BaLaGaO$_4$ (P2$_1$2$_1$2$_1$) by r2SCAN (remark: without LO-TO splitting) → highest optical phonon frequency at Γ 699 cm⁻¹
Eu$_2$MgNpO$_6$ (P$\bar{1}$) by r2SCAN → Fermi-level spin polarization -8 %
Pb$_2$BO$_3$Br (P321) by SevenNet-0 (machine-learned potential) → formation energy -1.71 eV atom⁻¹
TiCo$_5$Bi (P3) by r2SCAN → cell volume per atom 14.0 Å^3/atom
Y$_3$IrCu$_2$Al$_3$ (10$\bar{1}$0) (P$\bar{6}$2m), outermost layer Y, subsurface Cu by r2SCAN → surface formation energy 1.41 J m⁻²
SrNiAuZn$_2$ (Cmcm) by AM05 → electronic density of states near the Fermi level (within about 0.4 eV) 0.513 states/eV per atom
Na$_4$AgAt$_5$ (R$\bar{3}$m) by r2SCAN+rVV10 → n(Ag 4d) per atom summed over filled states 10, mean energy of the filled silver 4d states measured from the valence band edge -2.78 eV, n(At 6p) per atom summed over filled states 5.6, mean energy of the filled astatine 6p states measured from the valence band edge -1.60 eV
arsenic trioxide (As$_2$O$_3$) (P$\bar{4}$2$_1$c) by HSE06 → calculated E$_g$^dir 4.304 eV [lab value: As2O3 (monoclinic, P21/c): band gap = 4.0 eV]